{"formula": "Zr2Mo3Ge4", "sg": "P21/c", "xc": "PET-OMat-S (machine-learned potential)", "volume [Å³ per atom]": 16.9}
{"formula": "C1 Tl1 Zr3", "sg": "Pm-3m, No. 221", "xc": "DFT (r2SCAN)", "shear modulus [GPa]": 73, "Young's modulus [GPa]": 187}
{"formula": "K1 P1 Sn1", "sg": "P63mc, No. 186", "xc": "PET-MAD-S 1.6 (machine-learned potential)", "volume [Å³ per atom]": 29.5}
{"formula": "Ba6 Mg7", "sg": "R-3m, No. 166", "xc": "DFT (r2SCAN)", "mean energy of a set of vacancies [eV]": 0.58}
{"formula": "Al1 Pt2 Sr1(10-11) surface", "sg": "R-3m, No. 166", "case": "terminated by half a layer of Sr, with Pt beneath", "xc": "DFT (r2SCAN)", "outer atoms move out from slab middle (Sr) [Å]": -0.18}
{"formula": "PdPtAg2", "sg": "F222", "xc": "optB86b-vdW", "volume [Å³ per atom]": 16.0}
{"formula": "Ni2AuZn", "sg": "I-4m2", "case": "(100) surface, 3.7 Å film", "xc": "DFT (PBEsol)", "mean distance to the nearest neighbour [Å]": 2.459, "distance between the film's outermost nuclei [Å]": 2.429, "shortest distance between two atoms [Å]": 2.386}
{"formula": "Cl6 Mg1 Sn1 Tl2", "sg": "P21/c, No. 14", "xc": "r2SCAN+rVV10", "mean Bader basin volume (Tl) [Å³]": 31.0, "mean Bader basin volume (Mg) [Å³]": 5.5, "mean Bader basin volume (Sn) [Å³]": 21.3, "mean Bader basin volume (Cl) [Å³]": 30.7}